r2SCAN+rVV10 run on Sr2YScNi4Zn2 (space group C222) finished: cell volume V (Z = 2) = 390.4 Å³
r²SCAN run on Mg3Pd2Ag3 (space group P-62m) finished: cell volume V (Z = 1) = 137.2 Å³
r²SCAN run on YLuTa2O8 (space group C2) finished: cell volume V = 290.6 Å³, number of formula units Z = 2
r²SCAN run on Ga3Al2AsP3Sb (space group C2) finished: cell volume V = 896.2 Å³, number of formula units Z = 4